Calculated properties

Compound	Symmetry	Case	Method	Remark	Result
rhombohedral Rb2CdSnCl6	R-3	-	r²SCAN+rVV10 shifted to the HSE06 gap	-	refractive index at 589 nm (E ⊥ c) 1.98; refractive index n_c at 589 nm 1.94
Ti3Te4	C2/m	(40-1) surface, ending in half a plane of TiTe2 over Ti	r²SCAN+rVV10	-	vacuum work function 4.0 eV
sigma-Nb2Al	-	-	r²SCAN+rVV10	-	crystal elongation from the Wulff construction 1.01; Wulff shape flatness 1; proportion of the equilibrium particle surface occupied by the dominant facet type 23 %; weighted surface energy of the Wulff shape 2.63 J/m^2; nanoparticle formation energy (size 5 nm) 0.000 eV per atom; Wulff crystal sphericity 0.97
monoclinic Li4PtTiO6	C2	-	DFT (r2SCAN)	-	average Bader volume per Li atom 2.9 Å^3; average Bader volume per Pt atom 12.3 Å^3; average Bader volume per Ti atom 6.7 Å^3; average Bader volume per O atom 12.8 Å^3
LiBrO4·H2O	C2/c	-	DFT (r2SCAN)	-	electron occupation of the 1s subshell per hydrogen atom 0.4; band center ε_1s − E_VBM of occupied H states -5.88 eV; electron occupation of the 4p subshell per bromine atom 1.7; band center ε_4p − E_VBM of occupied Br states -6.07 eV; electron occupation of the 2p subshell per oxygen atom 4.8; band center ε_2p − E_VBM of occupied O states -2.10 eV
hexagonal K3Rh2Cl9	P63/mmc	-	r²SCAN+rVV10	-	E_hull 2 meV per atom; cohesive energy (E_coh) 3.41 eV per atom; calculated density 3.09 g/cm^3
TcO2	P21/c	at 300 K	DFT (r2SCAN)	-	lattice thermal conductivity 30 W/(m·K); phonon thermal conductivity of the isotopically pure crystal 30 W/(m·K); lattice thermal conductivity including grain-boundary scattering (100 nm grains) 16 W/(m·K); phonon thermal diffusivity D_ph 11 mm²/s; volumetric specific heat at constant volume 2.78 MJ/(m³ K); heat-capacity-weighted anharmonic linewidth-to-frequency ratio in percent 0.75
MgP4	P21/c	-	r²SCAN+rVV10	-	magnetic moment per atom 0.0 μ_B/atom
orthorhombic Tl2PbNiF6	Pmmn	-	r²SCAN+U	-	b-axis hole effective mass 0.88 m₀; effective hole mass parallel to a 3.4 m₀; m*_h,∥c 5.8 m₀
orthorhombic YIrSn	Pnma	-	DFT (r2SCAN)	-	formation energy per atom -0.9 eV per atom
monoclinic Zn2InAsO6	C2/c	electron carriers	r²SCAN+SOC	-	S (900 K, doping 1e+18 cm⁻³) -455 uV/K; S (900 K, doping 1e+19 cm⁻³) -262 uV/K; S (900 K, doping 1e+20 cm⁻³) -101 uV/K
CH7N7O4	Pc	-	r²SCAN+rVV10	-	conduction-band effective mass along b 11 m₀; effective mass of electrons at an angle of 16° to the normal of the (100) plane 29 m₀; conduction-band effective mass at 16° from the c axis 40 m₀
trigonal CaGeIrO6	P-31c	-	DFT (r2SCAN)	-	u_rms of O along c at 298 K 0.086 Å; O RMS displacement ⊥ c at 298 K 0.078 Å
trigonal La2Ni4AlSi	P-3m1	-	DFT (r2SCAN)	-	abs(C_Q) for Al 11.9 MHz; highest zero-field quadrupole resonance frequency of the Al nuclei 3.56 MHz; Si-site V_zz 3.13 ×10²¹ V/m²; electric field gradient asymmetry η at the silicon nucleus 0.00
tetragonal Ca2CuO2Br2	I4/mmm	-	r²SCAN+rVV10	-	mean onsite force constant of the calcium atoms 94 N/m; mean onsite force constant of the copper atoms 248 N/m; mean onsite force constant of the oxygen atoms 161 N/m; mean onsite force constant of the bromine atoms 53 N/m
monoclinic BaLa2BeS5	P21/c	-	DFT (r2SCAN)	-	E_hull 0.0 meV per atom; cohesive energy (E_coh) 5.42 eV per atom; calculated density 4.64 g/cm^3
GaAl2N3	Cc	-	DFT (r2SCAN)	signs depend on the cell's orientation	linear electrooptic coefficient r33 (ionic term) -0.83 pm/V; linear electrooptic coefficient r11 (ionic term) 0.63 pm/V; linear electrooptic coefficient r62 (ionic term) -0.61 pm/V; linear electrooptic coefficient r21 (ionic term) -0.61 pm/V; linear electrooptic coefficient r13 (ionic term) 0.45 pm/V; linear electrooptic coefficient r23 (ionic term) 0.44 pm/V
monoclinic Sr2VCl6	P21/c	-	hybrid DFT (HSE06)	-	calculated lowest direct bandgap 4.45 eV
orthorhombic InNbTeO5(TeO3)	Pca21	-	DFT (r2SCAN)	-	Te rms displacement from equilibrium along a, ⟨u_a²⟩^(1/2), at 298 K 0.079 Å; RMS atomic displacement (Te, b axis, 298 K) 0.076 Å; u_rms of Te along c at 298 K 0.080 Å; O rms displacement from equilibrium along a, ⟨u_a²⟩^(1/2), at 298 K 0.097 Å; RMS atomic displacement (O, b axis, 298 K) 0.103 Å; u_rms of O along c at 298 K 0.103 Å
triclinic C21H17N	P-1	-	r²SCAN+rVV10	-	atomic volume 9 Å3/atom
monoclinic HoMnFeSiC	C2/m	-	DFT (r2SCAN)	4f moments left out	largest site-resolved magnetic moment 2.34 μB; magnetisation μ_0M 0.00 T; magnitude of the spin polarisation of the Fermi-level density of states 0.00 %; energy by which FM order is favored over the best competing order -68 meV per magnetic atom
orthorhombic LiSnI3	Cmc21	-	r²SCAN+rVV10	-	area-normalized exfoliation energy 10.9 meV/Å^2; per-atom exfoliation energy 36 meV per atom; single-layer ionisation potential 6.04 eV
InAl3P3Sb	Pmm2	+3% biaxial strain in the (001) plane, other dimensions held	DFT-PBEsol	without LO-TO splitting	ω_max(Γ) 392 cm-1
tetragonal CaCo2Sb2	I4/mmm	(100) face, thickness t = 8.5 Å	hybrid DFT (HSE06)	doubtful: it includes the strain energy of another functional's geometry	surface energy σ 0.2 J/m^2